{"compound": "PtAu5", "space_group": "Cmmm", "method": "DFT-r2SCAN", "avg. Bader charge (Pt) [e]": -0.11, "avg. Bader charge (Au) [e]": 0.02}
{"compound": "cubic HfFe4Ag intermetallic", "space_group": "F-43m", "method": "DFT-r2SCAN", "avg. Bader charge (Hf) [e]": 1.54, "avg. Bader charge (Fe) [e]": -0.26, "avg. Bader charge (Ag) [e]": -0.51}
{"compound": "BaCaCuSi3", "space_group": "Fmmm", "method": "DFT-r2SCAN", "avg. Bader charge (Ba) [e]": 1.21, "avg. Bader charge (Ca) [e]": 1.42, "avg. Bader charge (Cu) [e]": -0.44, "avg. Bader charge (Si) [e]": -0.73}
{"compound": "tetragonal LaMg9Ag2 intermetallic", "space_group": "I41/amd", "method": "DFT-r2SCAN", "avg. Bader charge (La) [e]": 1.22, "avg. Bader charge (Ag) [e]": -4.13}
{"compound": "monoclinic Pd6AuBi2 intermetallic", "space_group": "C2/m", "method": "DFT-r2SCAN", "avg. Bader charge (Pd) [e]": -0.17, "avg. Bader charge (Au) [e]": -0.30, "avg. Bader charge (Bi) [e]": 0.67}
{"compound": "monoclinic La6BiP2S3", "space_group": "C2/m", "method": "r²SCAN+rVV10", "avg. Bader charge (La) [e]": 1.62, "avg. Bader charge (Bi) [e]": -1.53, "avg. Bader charge (P) [e]": -1.85, "avg. Bader charge (S) [e]": -1.50}
{"compound": "orthorhombic Sr6In2Ga intermetallic", "space_group": "Fmmm", "method": "DFT-r2SCAN", "avg. Bader charge (Sr) [e]": 1.07, "avg. Bader charge (In) [e]": -2.12, "avg. Bader charge (Ga) [e]": -2.19}
{"compound": "hexagonal Hf3Mn2In3 intermetallic", "space_group": "P-62m", "method": "DFT-r2SCAN", "avg. Bader charge (Hf) [e]": 1.12, "avg. Bader charge (Mn) [e]": -0.82, "avg. Bader charge (In) [e]": -0.58}
{"compound": "NaTlGaI3", "space_group": "P21/m", "method": "r²SCAN+rVV10", "avg. Bader charge (Na) [e]": 0.86, "avg. Bader charge (Tl) [e]": 0.60, "avg. Bader charge (Ga) [e]": 0.45, "avg. Bader charge (I) [e]": -0.63}
{"compound": "monoclinic Y2Hf4In3N3 (yttrium hafnium indium nitride)", "space_group": "C2/c", "method": "DFT-r2SCAN", "avg. Bader charge (Y) [e]": 1.61, "avg. Bader charge (Hf) [e]": 1.50, "avg. Bader charge (In) [e]": -1.06, "avg. Bader charge (N) [e]": -2.02}
{"compound": "triclinic Ni4CuZn7 intermetallic", "space_group": "P-1", "method": "DFT-r2SCAN", "avg. Bader charge (Ni) [e]": -0.25, "avg. Bader charge (Cu) [e]": -0.16, "avg. Bader charge (Zn) [e]": 0.17}
{"compound": "Ba4OCl6", "space_group": "P63mc", "method": "r²SCAN+rVV10", "avg. Bader charge (Ba) [e]": 1.58, "avg. Bader charge (O) [e]": -1.43, "avg. Bader charge (Cl) [e]": -0.82}
{"compound": "TlVCl2F", "space_group": "P4/mmm", "method": "r²SCAN+U", "avg. Bader charge (Tl) [e]": 0.78, "avg. Bader charge (V) [e]": 1.55, "avg. Bader charge (Cl) [e]": -0.75, "avg. Bader charge (F) [e]": -0.82}
{"compound": "Gd(SeO4)Cl", "space_group": "C2/m", "method": "DFT-r2SCAN", "avg. Bader charge (Gd) [e]": 2.27, "avg. Bader charge (Se) [e]": 3.06, "avg. Bader charge (Cl) [e]": -0.71, "avg. Bader charge (O) [e]": -1.16}
{"compound": "trigonal LaMgPt2Ga2 intermetallic", "space_group": "P-3m1", "method": "DFT-r2SCAN", "avg. Bader charge (La) [e]": 1.67, "avg. Bader charge (Mg) [e]": 1.62, "avg. Bader charge (Pt) [e]": -1.77, "avg. Bader charge (Ga) [e]": 0.13}
{"compound": "Ba2Pd3InSb4", "space_group": "P-4m2", "method": "r²SCAN+rVV10", "avg. Bader charge (Ba) [e]": 1.28, "avg. Bader charge (Pd) [e]": -0.63, "avg. Bader charge (In) [e]": 0.33, "avg. Bader charge (Sb) [e]": -0.25}
{"compound": "hexagonal Li2TaNbSe4 (lithium tantalum niobium selenide)", "space_group": "P-6m2", "method": "DFT-r2SCAN", "avg. Bader charge (Li) [e]": 0.89, "avg. Bader charge (Ta) [e]": 1.44, "avg. Bader charge (Nb) [e]": 1.35, "avg. Bader charge (Se) [e]": -1.14}
{"compound": "monoclinic thallium(III) selenide", "space_group": "C2/c", "method": "r²SCAN+rVV10", "avg. Bader charge (Tl) [e]": 0.52, "avg. Bader charge (Se) [e]": -0.35}
{"compound": "monoclinic KLiCeO3 (potassium lithium cerium oxide)", "space_group": "P21/m", "method": "DFT-r2SCAN", "avg. Bader charge (K) [e]": 0.85, "avg. Bader charge (Li) [e]": 0.87, "avg. Bader charge (Ce) [e]": 2.28, "avg. Bader charge (O) [e]": -1.33}
{"compound": "Ni3PdZn4", "space_group": "R-3m", "method": "DFT-r2SCAN", "avg. Bader charge (Ni) [e]": -0.20, "avg. Bader charge (Pd) [e]": -0.59, "avg. Bader charge (Zn) [e]": 0.30}
{"compound": "hexagonal Hf5In3B (hafnium indium boride)", "space_group": "P63/mcm", "method": "DFT-r2SCAN", "avg. Bader charge (Hf) [e]": 1.24, "avg. Bader charge (In) [e]": -1.41, "avg. Bader charge (B) [e]": -1.97}
{"compound": "monoclinic yttrium orthosilicate", "space_group": "P21/c", "method": "DFT-r2SCAN", "avg. Bader charge (Y) [e]": 2.28, "avg. Bader charge (Si) [e]": 3.31, "avg. Bader charge (O) [e]": -1.57}
{"compound": "Y6Pt2Se3S", "space_group": "C2/m", "method": "DFT-r2SCAN", "avg. Bader charge (Y) [e]": 1.80, "avg. Bader charge (Pt) [e]": -2.37, "avg. Bader charge (Se) [e]": -1.50, "avg. Bader charge (S) [e]": -1.57}
{"compound": "Rb2NaCmBr6", "space_group": "Fm-3m", "method": "r²SCAN+rVV10", "avg. Bader charge (Rb) [e]": 0.90, "avg. Bader charge (Na) [e]": 0.86, "average Bader charge of Cm [e]": 1.92, "avg. Bader charge (Br) [e]": -0.76}